Calculated properties

PET-OMAD-S (machine-learned potential) run on B2 TiRu (Pm-3m) finished: conventional cell volume (Z = 1) = 28.21 Å³
WC run on CuBaO2 (Cmmm, #65) finished: cell volume V = 240.0 Å³, number of formula units Z = 4
SevenNet-l3i5 (machine-learned potential) run on Hf3ZrO8 (P-43m) finished: volume of the unit cell = 134.2 Å³, number of atoms in the cell = 12
BEEF-vdW run on GaMg2SbN4 (Pmn2_1, #31) finished: unit cell volume = 212.8 Å³, number of atoms in the cell = 16
PBEsol run on InTa2 (I4/mmm, #139) finished: cell volume V (6 atoms) = 112.4 Å³, volume per atom = 18.74 Å³
HSE06 run on In3AlP4 (R3m) finished: unit-cell volume (hexagonal axes, 24 atoms) = 583.9 Å³
r²SCAN run on Ni2SrP2 (I4/mmm, #139) finished: cell volume V = 168.1 Å³, number of atoms in the cell = 10, volume per atom = 16.81 Å³
r2SCAN+U run on FeLiK2Cl6 (Fm-3m, #225) finished: unit-cell volume (40 atoms) = 954.4 Å³
MACE-MPA-0 (machine-learned potential) run on Zn2YbP2 (P-3m1, #164) finished: unit cell volume = 94.81 Å³, number of atoms in the cell = 5
rev-vdW-DF2 run on AlInS2 (C2/m, #12) finished: unit cell volume = 403.5 Å³, number of atoms in the cell = 16
PBEsol run on InCu3Au4 (Fmmm, #69) finished: volume of the unit cell (32 atoms) = 491.9 Å³
PBEsol run on AlIn6As7 (I-4m2, #119) finished: unit cell volume (28 atoms) = 765.8 Å³
r²SCAN run on Al3ZnY (I4mm, #107) finished: volume of the unit cell (Z = 2) = 188.0 Å³
MEAM (force field) run on B20 AlPt finished: conventional cell volume (8 atoms) = 116.0 Å³
PET-OMAD-S (machine-learned potential) run on Ga2TlLa3Mg3 (P-6, #174) finished: unit cell volume (Z = 1) = 229.1 Å³
vdW-DF-cx run on Heusler Zn2AgAu finished: unit cell volume = 246.0 Å³, number of formula units Z = 4